{"compound": "CuTlCs2F6", "space_group": "Fm-3m", "method": "r2SCAN meta-GGA", "unit cell volume (40 atoms) [Å³]": 734.8, "volume per atom [Å³]": 18.37}
{"compound": "tetragonal PTO", "method": "GGA-PBEsol", "unit cell volume [Å³]": 62.58, "number of atoms in the cell": 5}
{"compound": "calcium orthostannate (Ca2SnO4)", "space_group": "Fddd", "method": "GGA-PBEsol", "cell volume V (Z = 8) [Å³]": 847.0}
{"compound": "CsRbAgF4", "space_group": "Cmcm", "method": "r2SCAN meta-GGA", "unit cell volume [Å³]": 559.4, "number of formula units Z": 4, "volume per atom [Å³]": 19.98}
{"compound": "α-silicon nitride", "method": "GFN1-xTB (tight binding)", "conventional cell volume [Å³]": 320.0, "number of atoms in the cell": 28}
{"compound": "Ni5Co4Ti", "space_group": "Cmmm", "method": "r2SCAN meta-GGA", "conventional cell volume [Å³]": 220.2, "number of atoms in the cell": 20, "volume per atom [Å³]": 11.01}
{"compound": "GaInAs2", "space_group": "P3m1", "method": "PBE+D3", "unit cell volume [Å³]": 105.4, "number of formula units Z": 1}
{"compound": "RhIr2Sc4", "space_group": "R-3m", "method": "r2SCAN+rVV10", "unit cell volume (hexagonal axes) [Å³]": 386.0, "number of atoms in the cell": 21}
{"compound": "Sn2Ba3O7", "space_group": "Cmmm", "method": "MACE-MPA-0+D3(BJ) (machine-learned potential)", "unit cell volume [Å³]": 379.2, "number of atoms in the cell": 24}
{"compound": "2H-SiC", "space_group": "P63mc", "method": "GGA-PBE", "unit cell volume [Å³]": 42.00, "number of formula units Z": 2}
{"compound": "Ta2AlLaO8", "space_group": "P2/m", "method": "r2SCAN meta-GGA", "unit cell volume [Å³]": 147.7, "number of formula units Z": 1}
{"compound": "lithium cyanamide (Li2CN2)", "space_group": "I4/mmm", "method": "GGA-PBEsol", "volume of the unit cell (Z = 2) [Å³]": 116.5}
{"compound": "PbSrS2", "space_group": "R-3m", "method": "r2SCAN meta-GGA", "volume of the conventional unit cell (hexagonal axes, Z = 3) [Å³]": 327.6}
{"compound": "C7H3O2N2Cl", "space_group": "P-1", "method": "r2SCAN+rVV10", "volume of the conventional unit cell [Å³]": 358.5, "number of formula units Z": 2}
{"compound": "SnCa2PBr3", "space_group": "P4/mmm", "method": "r2SCAN meta-GGA", "conventional cell volume [Å³]": 207.1, "number of atoms in the cell": 7}
{"compound": "platinum ditelluride (PtTe2)", "space_group": "P-3m1", "method": "DFT-LDA", "conventional cell volume (Z = 1) [Å³]": 71.59}
{"compound": "Au2CoLa6", "space_group": "P21/c", "method": "r2SCAN meta-GGA", "cell volume V [Å³]": 563.0, "number of formula units Z": 2}
{"compound": "Ca2MgZnN", "space_group": "P4/mmm", "method": "PET-MAD-S 1.6 (machine-learned potential)", "unit cell volume (Z = 1) [Å³]": 101.9}
{"compound": "antimony trifluoride (SbF3)", "space_group": "Ama2", "method": "r2SCAN+rVV10", "remark": "doubtful: it relaxed to a cell whose proportions differ from the given one's by over 8%", "volume of the unit cell (Z = 4) [Å³]": 240.1, "volume per atom [Å³]": 15.01}
{"compound": "FeBa2O4", "space_group": "C2/m", "method": "r2SCAN meta-GGA", "unit cell volume (28 atoms) [Å³]": 480.8, "volume per atom [Å³]": 17.17}
{"compound": "Zn3Mn", "space_group": "Pm-3m", "method": "SevenNet-0 (machine-learned potential)", "remark": "not the ground state", "conventional cell volume (Z = 1) [Å³]": 55.24}
{"compound": "Na2NiP2", "space_group": "P21/c", "method": "r2SCAN meta-GGA", "unit cell volume [Å³]": 162.9, "number of atoms in the cell": 10, "volume per atom [Å³]": 16.29}
{"compound": "antimony(III) telluride (Sb2Te3)", "space_group": "R-3m", "method": "PBE+D3(BJ)", "volume of the unit cell (hexagonal axes, 15 atoms) [Å³]": 472.1}
{"compound": "GaKRbF5", "space_group": "Pmmm", "method": "DFT-LDA", "cell volume (Z = 1) [Å³]": 132.6, "volume per atom [Å³]": 16.58}
{"compound": "Al4P3Bi", "space_group": "Amm2", "method": "r2SCAN meta-GGA", "volume of the unit cell (Z = 2) [Å³]": 367.4, "volume per atom [Å³]": 22.96}
{"compound": "CuZr4Sc", "space_group": "P4/mmm", "method": "rVV10", "volume of the conventional unit cell [Å³]": 130.2, "number of atoms in the cell": 6, "volume per atom [Å³]": 21.69}
{"compound": "Ag6BiO8", "space_group": "Fm-3m", "method": "r2SCAN meta-GGA", "unit-cell volume (60 atoms) [Å³]": 1013}
{"compound": "IrBa2H5", "space_group": "Cc", "method": "r2SCAN meta-GGA", "unit cell volume (32 atoms) [Å³]": 525.8, "volume per atom [Å³]": 16.43}
{"compound": "ScAgGeS4", "space_group": "I-4", "method": "AM05", "unit cell volume (14 atoms) [Å³]": 346.2}
{"compound": "orthorhombic tridymite (SiO2)", "space_group": "C2221", "method": "DFT-LDA", "unit-cell volume (24 atoms) [Å³]": 324.0, "volume per atom [Å³]": 13.50}
{"compound": "Pd3Ba4Si2P3", "space_group": "R3", "method": "r2SCAN meta-GGA", "cell volume (hexagonal axes) [Å³]": 872.3, "number of formula units Z": 3}
{"compound": "InNbO4", "space_group": "P2/c", "method": "BEEF-vdW", "unit cell volume [Å³]": 150.7, "number of formula units Z": 2, "volume per atom [Å³]": 12.56}